DFT results

* TbMo2SbO9 (C2/c): DFT-HSE06 (remark: 4f levels left out) calculated least direct gap 4.27 eV
* MgHgO2 (C2/c): GW (G₀W₀@r²SCAN) calculated least direct gap 4.01 eV, quasiparticle weight at valence top 0.77, quasiparticle weight at conduction bottom 0.80, calculated band gap with spin-orbit coupling 3.68 eV, calculated least direct gap with spin-orbit coupling 3.94 eV
* C16H20O3S (Cc): DFT-HSE06 calculated least direct gap 3.72 eV, calculated band gap with spin-orbit coupling 3.72 eV
* Sn5(AsO4)3F (P63/m): DFT-HSE06 calculated least direct gap 3.83 eV
* NaTl3Cl4 (R3m): r²SCAN+rVV10 calculated least direct gap 2.82 eV
* Y2ScIn3Te6 (C2/m): DFT-HSE06 calculated least direct gap 0.71 eV, calculated band gap with spin-orbit coupling 0.00 eV
* Cs4HgSb2 (R-3m): DFT-HSE06 calculated least direct gap 1.66 eV, calculated band gap with spin-orbit coupling 1.40 eV, calculated least direct gap with spin-orbit coupling 1.49 eV
* Ba2LaSbO6 (Fm-3m): DFT-HSE06 calculated least direct gap 5.83 eV, calculated band gap with spin-orbit coupling 5.82 eV, calculated least direct gap with spin-orbit coupling 5.82 eV
* TmCuZnS3 (R3m): DFT-HSE06 (remark: 4f levels left out) calculated least direct gap 2.71 eV, calculated band gap with spin-orbit coupling 1.85 eV
* InPu2F8 (Cm): DFT-HSE06 calculated least direct gap 0.31 eV
* orthorhombic palladium disulfide (Pbca): HSEsol calculated least direct gap 2.02 eV
* scheelite-type zirconium germanate: DFT-HSE06 calculated least direct gap 5.93 eV, calculated band gap with spin-orbit coupling 5.77 eV